Crystal & Symmetry & System & Functional & Frequency below which heat is carried in 100 nm grains (50%) [cm-1] & Frequency below which heat is carried in 100 nm grains (90%) [cm-1] \\
\hline
Cr$_{2}$ReO$_{6}$ & P4$_{2}$/mnm & 600 K & r2SCAN+U & 114 & 320 \\
LaHfSbO$_{6}$ & P$\bar{3}$1c & 300 K & r2SCAN & 64 & 207 \\
calcium nitride chloride & R$\bar{3}$m & 600 K & r2SCAN & 120 & 260 \\
Ca$_{3}$Cu$_{2}$O$_{4}$Br$_{2}$ & I4/mmm & 600 K & r2SCAN+rVV10 & 120 & 485 \\
Y$_{2}$SiCl$_{2}$ & P$\bar{3}$m1 & 600 K & r2SCAN+rVV10 & 78 & 154 \\
Ga2GeS & I-42d & at 300 K & r2SCAN & 61 & 130 \\
Cu$_{2}$ZnSiSeS$_{3}$ & Cm & 300 K & r2SCAN & 49 & 96 \\
YInSeS & R3m & at 300 K & r2SCAN+rVV10 & 67 & 228 \\
IrPTe & P2$_{1}$3 & 300 K & r2SCAN & 95 & 136 \\
Ba$_{3}$SnP$_{3}$ & P2$_{1}$/c & 300 K & r2SCAN+rVV10 & 31 & 104 \\
copper tantalum telluride & P$\bar{4}$3m & 600 K & r2SCAN+rVV10 & 38 & 77 \\
Ca$_{4}$As$_{2}$S & I$\bar{4}$2d & 600 K & r2SCAN & 66 & 183 \\